Calculated properties

[r²SCAN] orthorhombic AuAlSe2 (Ibam): cell volume (Z = 4) = 407.2 Å³
[B3LYP] cubic uranium trisilicide (Pm-3m): unit cell volume = 69.76 Å³, number of atoms in the cell = 4
[PBE] cubic Ga8P7As (F-43m): cell volume V = 1354 Å³, number of formula units Z = 4
[PBEsol] CuPt-ordered InGaAs2: unit cell volume (hexagonal axes) = 306.4 Å³, number of formula units Z = 3
[PET-MAD-S 1.6 (machine-learned potential)] ScGaN2 (P-4m2): unit cell volume = 102.8 Å³, number of atoms in the cell = 8
[PBEsol] hexagonal Ge3Si3N8 (P-6): cell volume V (14 atoms) = 159.3 Å³
[r²SCAN] tetragonal Ru2PtCuAl2 (P4/mmm): unit-cell volume = 80.24 Å³, number of atoms in the cell = 6, volume per atom = 13.37 Å³
[r²SCAN+rVV10] triclinic LiIBr5 (P-1): unit cell volume (Z = 2) = 453.5 Å³
[PBEsol] Heusler ScPd2Al (Fm-3m): unit cell volume = 250.8 Å³, number of formula units Z = 4
[HISS+SOC] hexagonal ScZrN (P-6m2): unit cell volume = 94.80 Å³, number of atoms in the cell = 6
[r²SCAN+U] monoclinic CoWF6 (C2): unit cell volume = 203.4 Å³, number of formula units Z = 2
[sX-LDA] wurtzite magnesium telluride: cell volume (Z = 2) = 126.6 Å³
[r²SCAN] CuAu-type copper indium disulfide: conventional cell volume (4 atoms) = 84.88 Å³
[r²SCAN+rVV10] tetragonal Ta4WMo (P4/mmm): volume of the unit cell = 102.2 Å³, number of formula units Z = 1
[r²SCAN] rhombohedral TbCo12B6 (R-3m): unit cell volume (hexagonal axes) = 556.3 Å³, number of atoms in the cell = 57
[r²SCAN] orthorhombic Li5NiN2 (Pmmm): unit cell volume = 83.92 Å³, number of formula units Z = 1